DFT (r2SCAN) run on PtScSi (P-62m, hexagonal) finished: colour CIELAB (L*) = 72, colour CIELAB (a*) = 2, colour CIELAB (b*) = 2, colour CIELAB (C*) = 3
r2SCAN+rVV10 run on β-YF3-structured YF3(111) with an Al(001) overlayer (remark: this method failed a lab check: a work of adhesion's change between two substrates) finished: work of separation = 0.440 J/m², work of adhesion (at most twice the metal's surface energy) = 0.435 J/m², contact angle = 130 degrees
r2SCAN+rVV10 run on FrP7 (Pbcm, orthorhombic) finished: energy above hull = 0.0 meV/atom, density = 3.40 g/cm³, formation energy with spin-orbit coupling = -0.243 eV/atom
DFT (r2SCAN) run on PdNi4Se8 (C2/m, monoclinic) finished: unscreened plasma energy of free electrons = 2.97 eV, least unscreened plasma energy over polarisations = 2.72 eV, lowest plasmon = 20.21 eV, plasmonic quality −ε1/ε2 at 633 nm = 0.45, sunlight absorbed by an opaque piece = 40 %, daylight through a 10 nm film = 30 %
DFT (r2SCAN) run on Co6Zr3Ge2 (Im-3m, cubic) finished: states at the Fermi level = 0.76 per eV per atom
r2SCAN+rVV10 shifted to the HSE06 gap run on C5H5NIBr (P-1, triclinic) finished: refractive index at long wavelengths = 1.90, electronic permittivity = 3.62, refractive index at 589 nm = 1.99, birefringence at long wavelengths = 0.442, birefringence at 589 nm = 0.508, Abbe number = 12
hybrid DFT (HSE06) run on SnSi7 (Pmm2), at 0.5 GPa finished: calculated smallest direct gap = 0.946 eV
PET-OMat-S (machine-learned potential) run on HgSn2Se3 (I4/mmm) finished: elastic constant C44 = 9.77 GPa, Poisson's ratio (Hill average) = 0.334, longitudinal speed of sound in a polycrystal = 3.117 km/s, transverse speed of sound in a polycrystal = 1.557 km/s, elastic Debye temperature = 174.0 K
DFT (r2SCAN) run on ZnMgSi2P4 (I-4, tetragonal) finished: powder d = 41.0 pm/V, largest d with pump and harmonic polarised alike = 56.1 pm/V, Miller ratio = 0.093 pm/V
DFT (r2SCAN) run on Zn13Cu (C2/m, monoclinic) finished: resistivity times mean free path along worst axis = 14.3 ×10⁻¹⁶ Ω m²
r2SCAN+rVV10 run on C8H11ClCuN2O3S (P-1) finished: mean Bader basin volume (N) = 11.3 Å³, mean Bader basin volume (H) = 5.5 Å³, mean Bader basin volume (Cu) = 10.5 Å³, mean Bader basin volume (C) = 9.7 Å³, mean Bader basin volume (O) = 16.6 Å³, mean Bader basin volume (S) = 5.1 Å³
hybrid DFT (HSE06) run on La4In2O (I4/mmm) finished: calculated band gap = 0.00 eV
r2SCAN+U+rVV10 shifted to the HSE06 gap run on VNa3Br6 (C2, monoclinic) finished: onset of direct absorption at 1 per μm = 2.87 eV, calculated onset above band gap = 0.16 eV, onset of direct absorption at 10 per μm = 4.63 eV, direct absorption at 589 nm = 0.00 per μm, efficiency of an ideal solar cell 0.5 μm thick by direct absorption = 5.6 %
DFT (r2SCAN) run on NbCoB2 (Pnma), no spin finished: density = 7.59 g/cm³, cohesive energy = 6.49 eV/atom, states at Fermi level = 0.363 per eV per atom
Boltzmann equation in PET-MAD, on a structure that the potential relaxed and DFT didn't run on Sc10C3Se9 (C2/m), temperature: 300 finished: share of the lattice thermal conductivity that is tunnelling between modes at 300 K by the Boltzmann equation in a learned potential = 11.07 %, share of the heat-carrying phonons' scattering that is by four-phonon collisions at 300 K by the Boltzmann equation in a learned potential = 4.9 %, free path beyond which half of the heat is carried at 300 K by the Boltzmann equation in a learned potential = 32.1 nm, lattice thermal conductivity along a at 300 K by the Boltzmann equation in a learned potential = 3.54 W/(m K), lattice thermal conductivity along b at 300 K by the Boltzmann equation in a learned potential = 3.10 W/(m K), lattice thermal conductivity along c at 300 K by the Boltzmann equation in a learned potential = 3.75 W/(m K)
r2SCAN+rVV10 run on InGeTe (R-3m) finished: states at Fermi level with spin-orbit coupling = 0.014 per eV per atom